When Ti2SiWC4 (space group P3m1) is calculated with PBEsol+DMFT, the electronic heat capacity coefficient γ is 4.392 mJ/(mol K²).